Formula	Symmetry	Method	Result
Rh3Ir2	P21/m	DFT (r2SCAN)	volume of the unit cell 139.0 Å³; number of formula units Z 2
Al7Ga2P3As6	Cm	DFT (PBEsol)	unit cell volume (36 atoms) 792.2 Å³; volume per atom 22.01 Å³
MoB2	P63/mmc	DFT (r2SCAN)	volume of the conventional unit cell 57.18 Å³; number of formula units Z 2
MoWO6	P21	DFT (PBEsol)	cell volume V (16 atoms) 218.9 Å³; volume per atom 13.68 Å³
Sc2AsTe	R3m	r2SCAN+SOC	cell volume V (hexagonal axes, Z = 3) 276.0 Å³; volume per atom 23.00 Å³
TeO2	Pca21	r2SCAN+D4	conventional cell volume (Z = 4) 178.3 Å³
Rh3La	P63/mmc	DFT (r2SCAN)	volume of the unit cell 433.9 Å³; number of atoms in the cell 24
VNbO5	Pmn21	DFT (r2SCAN)	unit cell volume (Z = 2) 183.0 Å³; volume per atom 13.07 Å³
BiLi2IO5	P4mm	DFT (r2SCAN)	cell volume (Z = 1) 144.6 Å³
NpBa3P2N6	P-3m1	DFT (r2SCAN)	conventional cell volume (Z = 1) 209.9 Å³
MgHg3S4	I-42m	DFT (PBEsol)	unit-cell volume (16 atoms) 395.3 Å³
Mg3ZnO4HF	P-3m1	HSE06+D3	cell volume (Z = 4) 371.2 Å³; volume per atom 9.280 Å³